DFT results

## ZrV₅W₂ (I4/mmm)
PET-MAD-S 1.6 (machine-learned potential) results
unit-cell volume (16 atoms): 241.8 Å³
volume per atom: 15.11 Å³

## Na₅LiO₆ (R32)
MACE-MPA-0 (machine-learned potential) results
unit-cell volume (hexagonal axes, 36 atoms): 476.5 Å³

## Y₂IrAu (P4/mmm)
DFT (r2SCAN) results
unit-cell volume: 86.04 Å³
number of formula units Z: 1

## Sr₂N₂Cl (C2/c)
hybrid DFT (HSE06) results
unit-cell volume (20 atoms): 400.4 Å³
volume per atom: 20.02 Å³